First-principles data

Within PBEsol, Ag2FeCuP2O8 (space group P-4) (-1.5% uniaxial strain along [001]) is found to have a total magnetic moment per atom of 0.36 μ_B/atom.
TiNi (space group Pnma) was studied in r2SCAN, where its total magnetic moment per atom equals 0.00 μ_B/atom.